{"formula": "PdEu₂BaO₅", "sg": "P4/mbm, #127", "xc": "HSE06", "calculated least direct gap [eV]": 2.34}
{"formula": "InLi₂SbBr₆", "sg": "R3̄, #148", "case": "Mössbauer signal from 121Sb nuclei", "xc": "r²SCAN+rVV10", "isomer shift against InSb (Sb) [mm/s]": -9.73, "quadrupole coupling (Sb) [mm/s]": -0.58, "field gradient Vzz (Sb) [×10²¹ V/m²]": 1.32, "field gradient's asymmetry (Sb)": 0.00}
{"formula": "PdNb₃", "sg": "Pm3̄n, #223", "xc": "BEEF-vdW", "lowest optical phonon at the zone centre (negative if imaginary) [cm⁻¹]": 81.91}
{"formula": "Sb", "sg": "Im3̄m, #229", "xc": "HSEsol", "density of states within about 0.2 eV of the Fermi level [states/eV per atom]": 0.516, "mean Fermi velocity [10⁵ m/s]": 16.92}
{"formula": "URa₂O₄", "sg": "Pbam, #55", "xc": "r²SCAN+U", "energy above hull [meV/atom]": 6, "density [g/cm³]": 9.02}
{"formula": "SnSi2N4", "sg": "Cc", "case": "O substituting for N (site 2 of 4), 1 in 16", "xc": "GW (G0W0 from r²SCAN)", "remark": "doubtful", "calculated widest gap near the Fermi level [eV]": 1.189}
{"formula": "PaTe₂I₂", "sg": "C2/m, #12", "xc": "r²SCAN+rVV10", "net magnetic moment [μB/atom]": 0.00}
{"formula": "SnLa₄SbSe₂", "sg": "P2/m, #10", "xc": "r²SCAN+rVV10", "states at the Fermi level [per eV per atom]": 0.31}
{"formula": "AuCa₂Sr₃", "sg": "Immm, #71", "xc": "r2SCAN", "resistivity times mean free path along worst axis [×10⁻¹⁶ Ω m²]": 30.5}
{"formula": "Sn₂Al₃MnLa₃", "sg": "P6̄2m, #189", "xc": "r2SCAN", "bulk modulus [GPa]": 64}
{"formula": "ScRh4Zn8", "sg": "I4/mmm", "xc": "r2SCAN", "colour CIELAB (L*)": 73, "colour CIELAB (a*)": 2, "colour CIELAB (b*)": -2, "colour CIELAB (C*)": 3}
{"formula": "RuTi₃Zr₂N₆", "sg": "C2/m, #12", "xc": "r²SCAN+D3(BJ)", "volume [Å³/atom]": 10.3}